* CdSb2O6 [P-31m]: HSE unit cell volume 116.0 Å³, number of formula units Z 1